Computed values

1. Mg2MnO6W in R3, start: HSE06: G₀W₀@HSE06 G0W0 quasiparticle band gap with an HSE06 starting point 3.90 eV, minimum spin-conserving direct band gap (HSE06+G0W0) 3.95 eV, CBM exchange splitting (G0W0, HSE06 starting point) 0.00 eV, VBM exchange splitting ΔE_ex (G₀W₀/HSE06) 0.00 eV